amorphous As29S71 by r2SCAN+rVV10 (remark: a learned potential made the glass) -> vibrational entropy at room temperature 4.04 k_B per atom, zero-point energy per atom 39.1 meV per atom
Sc4Co2RhZn (R-3m) by DFT (r2SCAN) -> E_hull 30 meV per atom, cohesion energy 4.56 eV/atom, electronic density of states at the Fermi level N(EF) 0.34 per eV per atom, band-structure Sommerfeld coefficient γ_band 6.40 mJ/(mol K²), ρ 5.81 g/cm^3
Pd5Al6 (#71) by r2SCAN, quasi-harmonic to first order, at constant pressure, with the electrons' part, if any -> CP (r²SCAN, T = 300 K) 261 J/(mol K)
La2PdAu3Sn4 (#115) by DFT (r2SCAN) -> E_hull 20 meV per atom, cohesion energy 4.24 eV/atom, electronic density of states at the Fermi level N(EF) 0.43 per eV per atom, band-structure Sommerfeld coefficient γ_band 10.0 mJ/(mol K²), ρ 10 g/cm^3, formation energy per atom including spin-orbit coupling -0.723 eV/atom